DFT results

r2SCAN+rVV10 run on amorphous Zr64Ti36 oxide (remark: a learned potential made the glass) finished: specific mass = 4.98 g/cm^3
r2SCAN+rVV10 with HSE06 band edges run on 1L-SnSe2/1L-ZrNBr (remark: this method failed a lab check: barrier for holes) finished: valence band step from SnSe2 to ZrNBr = -0.497 eV
HSE run on Mg2BaP2 (P-3m1), Mg_Ba defect (remark: further charges may be stable) finished: (2+/0) charge transition level above the VBM = 0.13 eV, (2+/0) charge transition level below the CBM = 1.66 eV
r²SCAN run on Cu3NiLa2Si4 (P-4m2) (remark: metallic, and in good metals electrons carry most of the heat) finished: Pugh's ratio B/G = 1.62, longitudinal sound velocity = 5.83 km s⁻¹, shear sound velocity = 3.40 km s⁻¹, Debye-averaged speed of sound = 3.77 km s⁻¹, Debye temperature θ_D = 438 K, minimum lattice thermal conductivity κ_min = 1.1 W/mK
r2SCAN with HSE06 band edges run on TmLaO3 (Pnma), Zr_La defect finished: PL band width W(300 K) for hole capture by the 0 state = 0.67 eV
r²SCAN run on Ti3Bi6TeO18 (P1) finished: conduction-band effective mass = 1.20 m_e
r2SCAN+U run on V3ZnO7 (P-1), Zn 2p3/2 core level finished: core-level binding energy referenced to the VBM = 1023.36 eV
r²SCAN run on CuSc2Mg2 (I4/mmm) finished: length of lattice vector a = 3.278 Å, lattice parameter c = 19.24 Å, volumetric mass density = 3.246 g/cm^3, mean nearest-neighbour distance = 2.905 Å, shortest interatomic distance = 2.789 Å